We ran DFT (r2SCAN) on trigonal Mn2Co3Ga [P-3m1] and found that its calculated E_gap is 0.00 eV.
We ran DFT (r2SCAN) on antiperovskite Lu3AlC [Pm-3m] and found that its Lu 5d contribution to N(EF) in states per eV per Lu atom is 0.12, its Lu 4f contribution to N(EF) in states per eV per Lu atom is 0.00, its Al 3p contribution to N(EF) in states per eV per Al atom is 0.060 and its C 2p contribution to N(EF) in states per eV per C atom is 0.007.
When trigonal AgPdTeO6 [P-31c] is calculated with DFT (r2SCAN), the Vzz(Ag) is -0.94 ×10²¹ V/m², the (Vxx − Vyy)/Vzz at the Ag site is 0.00, the Vzz(Te) is 6.47 ×10²¹ V/m², the (Vxx − Vyy)/Vzz at the Te site is 0.00, the Vzz(O) is -14.8 ×10²¹ V/m² and the (Vxx − Vyy)/Vzz at the O site is 0.19.
When the N_{i} defect in tetragonal thorium nitride bromide [P4/nmm] is calculated with hybrid DFT (HSE06) (remark: further charges may be stable), the E(3+/5+) - E_VBM is 0.10 eV, the E_CBM - E(3+/5+) is 3.52 eV, the E(+/3+) - E_VBM is 1.16 eV, the E_CBM - E(+/3+) is 2.46 eV, the E(−/+) - E_VBM is 1.43 eV and the E_CBM - E(−/+) is 2.20 eV.
When the V_{Li} defect in monoclinic LiGaSi2O6 [C2/c] (defect formation energy minimized over growth conditions) is calculated with r2SCAN with HSE06 band edges (remark: further charges may be stable; The perfect crystal gains by a distortion that a defect or a carrier set off in another calculation, so it is probably unstable at 0 K, and these numbers are for the undistorted form), the E_form at the VBM (q = 0) is 1.77 eV and the E_form at the VBM (q = -1) is 3.51 eV.
We ran r2SCAN with HSE06 band edges on the C_{N} defect in orthorhombic ScAlN2 [Pmc2_1] (2a position with (x, y, z) = (0, 0.18, 0.56)) and found that its ZPL of the conduction-band-to-defect transition (initial charge state 0) is 2.57 eV, its dFC (electron capture, initial charge state 0) is 0.62 eV, its average phonon energy ⟨ħω⟩ for electron trapping at a defect of charge 0 is 66 meV, its Huang–Rhys factor S (lower bound, electron capture, q = 0) is 9.3, its classical CC-diagram barrier to nonradiative electron trapping by a defect of charge 0 is 1.54 eV and its PL band maximum ħω_max for radiative capture of a CBM electron in charge state 0 is 1.95 eV.
We ran r2SCAN+rVV10 with HSE06 band edges on the Se_{i} defect in triclinic ScPSe3S [P-1] (remark: further charges may be stable) and found that its ZPL of the conduction-band-to-defect transition (initial charge state +1) is 1.26 eV, its dFC (electron capture, initial charge state +1) is 0.45 eV, its average phonon energy ⟨ħω⟩ for electron trapping at a defect of charge +1 is 22 meV, its Huang–Rhys factor S (lower bound, electron capture, q = +1) is 20.2, its classical CC-diagram barrier to nonradiative electron trapping by a defect of charge +1 is 0.37 eV and its PL band maximum ħω_max for radiative capture of a CBM electron in charge state +1 is 0.82 eV.
We ran hybrid DFT (HSE06) on monoclinic SiGe3N4 [Pm] and found that its directionally averaged hole effective mass (harmonic mean) is 0.325 m₀ and its excess enthalpy over a mechanical mixture of Pnnm SiN and Pnnm GeN is 3.680 meV atom⁻¹.